Simulation summary

Compound  Space group  Functional  Result
Ba₂F₂Fe₂OSe₂  I4/mmm, tetragonal  r2SCAN meta-GGA  cell volume V 343.8 Å³; number of formula units Z 2
CdMgSe₂  Cm, monoclinic  PET-OMAD-S (machine-learned potential)  cell volume V (16 atoms) 434.6 Å³
BaO₁₄Sr₄U₃  Cmce, orthorhombic  r2SCAN meta-GGA  cell volume V (Z = 4) 1429 Å³
In3Ga2Sb5  R3m  MACE-MPA-0 (machine-learned potential)  cell volume V (hexagonal axes) 1008 Å³; number of formula units Z 3
Hg₄Rh  Im3̄m, cubic  r²SCAN+rVV10  cell volume V 239.9 Å³; number of formula units Z 2
Hf₂LaNaO₆  Imm2, orthorhombic  r2SCAN meta-GGA  cell volume V 262.7 Å³; number of formula units Z 2
O₄SiSn  F4̄3m, cubic  PBEsol+U  cell volume V 537.5 Å³; number of formula units Z 4
BaPt  P6₃/mmc, hexagonal  r²SCAN+rVV10  cell volume V 119.5 Å³; number of formula units Z 2
1T-S₂Sn  -  PET-OMat-S+D3(BJ) (machine-learned potential)  cell volume V (Z = 1) 67.89 Å³
Mo4Rh3Pt  Cmm2  optB86b-vdW  cell volume V (Z = 2) 234.1 Å³; volume per atom 14.63 Å³
Ge₃Ti₂V₃  P6₃/mcm, hexagonal  PET-OMat-S (machine-learned potential)  cell volume V 240.5 Å³; number of formula units Z 2; volume per atom 15.03 Å³
As₄Cd₂Si  Pnma, orthorhombic  r2SCAN meta-GGA  cell volume V 678.2 Å³; number of atoms in the cell 28
Cr4N  Cmmm  TPSS  cell volume V (Z = 2) 103.2 Å³; volume per atom 10.32 Å³
MgNiSc  I4mm, tetragonal  r²SCAN+rVV10  cell volume V 106.3 Å³; number of atoms in the cell 6
BaCu₃O₄  Cmmm, orthorhombic  SevenNet-l3i5 (machine-learned potential)  cell volume V (16 atoms) 248.7 Å³
wurtzite InSb  -  DFT (PBE)  cell volume V 146.1 Å³; number of atoms in the cell 4; volume per atom 36.52 Å³
Zr2NbCN2  I4/mmm  PET-OMAD-S (machine-learned potential)  cell volume V (Z = 2) 139.1 Å³; volume per atom 11.59 Å³
InNdO₄Sr  I4mm, tetragonal  r2SCAN meta-GGA  cell volume V 209.7 Å³; number of atoms in the cell 14
Ta5NbC6  Cmmm  WC  cell volume V 264.4 Å³; number of atoms in the cell 24
Al₂NP  P4̄m2, tetragonal  r²SCAN+rVV10  cell volume V (Z = 1) 58.78 Å³
HgO₄Zn₃  I4̄m2, tetragonal  r²SCAN+rVV10  cell volume V (16 atoms) 221.6 Å³
Br₃CsSr  Pnma, orthorhombic  PET-OMAD-S (machine-learned potential)  cell volume V (20 atoms) 788.6 Å³; volume per atom 39.43 Å³
Al₄O₃Te₃  Cm, monoclinic  HSE06 hybrid DFT  cell volume V 431.0 Å³; number of atoms in the cell 20
Ga₇La₂Pd  P4mm, tetragonal  r2SCAN meta-GGA  cell volume V (Z = 1) 201.5 Å³